Calculated properties

compound  symmetry  case  functional  result
TaNb$_{2}$B$_{6}$  P6/mmm  -  r²SCAN  interband imaginary permittivity ε″ at 0.5 eV 59; interband imaginary permittivity ε″ at 0.75 eV 32; interband imaginary permittivity ε″ at 1 eV 24; interband imaginary permittivity ε″ at 1.25 eV 19; interband imaginary permittivity ε″ at 1.5 eV 17; interband imaginary permittivity ε″ at 2 eV 18
C$_{12}$H$_{10}$CuN$_{12}$  P$\bar{1}$  +0.75% (001) biaxial strain  PBEsol+DMFT  max. long-lived d moment (PM state) 0.716 μB; instantaneous d-shell moment (maximum over sites) 0.874 μB
Mn$_{6}$NiGaN$_{2}$  Fm$\bar{3}$m  -  r²SCAN  g(E$_{F}$) 0.28 per eV per atom
Cr$_{3}$MnPd$_{12}$  P4/mmm  -  r²SCAN  total magnetic moment per atom 0.00 μB per atom